Crystal	Symmetry	Theory	Remark	Result
Ba6PbSnO2	P4/mmm	SevenNet-0+D3(BJ) (machine-learned potential)	-	cell volume (10 atoms) 329.5 Å³
antifluorite dilithium telluride	No. 225	MACE-MPA-0 (a learned potential that was trained on PBE), at its own relaxed structure and not DFT's	-	cell volume (12 atoms) 276.1 Å³
LaPtSi2	Cmcm	PET-MAD-S 1.6 (machine-learned potential)	-	cell volume 315.0 Å³; number of atoms in the cell 16
Ca3IrO	No. 221	DFT-r2SCAN	-	cell volume 98.55 Å³; number of atoms in the cell 5
CrPt5	P4/mmm	MACE-MPA-0 (machine-learned potential)	-	cell volume (Z = 1) 90.82 Å³; volume per atom 15.14 Å³
CdBe2S2Se	No. 21	PET-OMat-S+D3(BJ) (machine-learned potential)	-	cell volume (12 atoms) 198.7 Å³
Be11NiSe12	No. 43	HSEsol	-	cell volume 2790 Å³; number of formula units Z 8; volume per atom 14.53 Å³
Sr2RhCdN	No. 123	DFT (LDA)	-	cell volume (5 atoms) 106.8 Å³; volume per atom 21.37 Å³
SrCaCd4Sb4	P-3m1	PET-MAD-S 1.6 (machine-learned potential)	-	cell volume 298.0 Å³; number of atoms in the cell 10
ZrAs2O5	No. 14	r²SCAN+rVV10	-	cell volume (64 atoms) 917.1 Å³
LaAgZnAl2	No. 119	r²SCAN+D4	-	cell volume 206.2 Å³; number of atoms in the cell 10
AgSb2Au	No. 65	DFT (LDA)	-	cell volume 172.2 Å³; number of atoms in the cell 8
Kr (krypton)	No. 225	rVV10	-	cell volume 168.1 Å³; number of atoms in the cell 4
Ag4Au3	No. 12	DFT-r2SCAN	-	cell volume 249.2 Å³; number of formula units Z 2
KEuTi2O6	No. 8	DFT-r2SCAN	-	cell volume 235.4 Å³; number of formula units Z 2
CaNiMoO6	P312	r²SCAN+U	-	cell volume 108.2 Å³; number of formula units Z 1
SnGeSi	No. 156	DFT-PBEsol	-	cell volume (6 atoms) 152.8 Å³
La3P2	No. 12	DFT-PBEsol	-	cell volume (Z = 2) 308.2 Å³
K5Ag6TbCu2F32	P2	DFT-HSE06	-	cell volume 769.1 Å³; number of formula units Z 1
Bi(SeO3)Br	No. 19	DFT-r2SCAN	-	cell volume 468.5 Å³; number of formula units Z 4
B2PSb	P-4m2	r²SCAN+D4	-	cell volume (4 atoms) 57.99 Å³
MgSn	No. 187	PET-OMAD-S (machine-learned potential)	-	cell volume 47.08 Å³; number of atoms in the cell 2
Y2Sc5InN8	No. 21	DFT-r2SCAN	-	cell volume 398.9 Å³; number of formula units Z 2
Cu2CrO2	No. 164	DFT-PBEsol	not the ground state	cell volume 54.16 Å³; number of atoms in the cell 5; volume per atom 10.83 Å³
La3Fe2H15	No. 160	DFT-r2SCAN	-	cell volume (hexagonal axes, 60 atoms) 568.8 Å³
AlI3 (aluminum triiodide)	No. 12	r²SCAN+D4	-	cell volume 668.0 Å³; number of formula units Z 4
CsTlSe	P4/nmm	optB88-vdW	-	cell volume 232.5 Å³; number of atoms in the cell 6; volume per atom 38.74 Å³
gamma-titanium monoaluminide	-	DFT-r2SCAN	-	cell volume 32.10 Å³; number of formula units Z 1
rock-salt caesium chloride	No. 225	WC	-	cell volume 330.6 Å³; number of formula units Z 4
orthorhombic calcium dichloride	No. 58	DFT (LDA)	-	cell volume 154.0 Å³; number of atoms in the cell 6
BaWC2	No. 139	r²SCAN+rVV10	-	cell volume 316.6 Å³; number of atoms in the cell 16
NaScTiPbO6	No. 146	DFT-r2SCAN	-	cell volume (hexagonal axes, Z = 3) 362.4 Å³